Computed values

Compound  Space group  Functional  Result
rhombohedral Al2 Ga1 Sc1 Se6  R3, No. 146  PBEsol  theoretical band gap 0.7 eV
monoclinic Ni3 O4  C2/m, No. 12  r²SCAN+U  energy of formation -0.9 eV/atom